DFT results

Calculations on Y4Ni2Zn3 (P2/m) with DFT-r2SCAN yield an elastic constant (C44) of 35.9 GPa, an elastic constant (C55) of 28.2 GPa, an elastic constant (C66) of 28.4 GPa, an elastic constant (C15) of 4.7 GPa, an elastic constant (C25) of 0.0 GPa and an elastic constant (C35) of -6.9 GPa. Calculations on Ba5Ge4 (C2/m) with DFT-r2SCAN yield an elastic constant (C46) of 0.2 GPa. Calculations on Mg2MnWO6 (R3) with r2SCAN+U yield an elastic constant (C15) of 4.3 GPa. With r2SCAN+U, we obtain for BiCrNbO6 (Cmm2) an elastic constant (C44) of 58.0 GPa, an elastic constant (C55) of 97.5 GPa and an elastic constant (C66) of 34.1 GPa.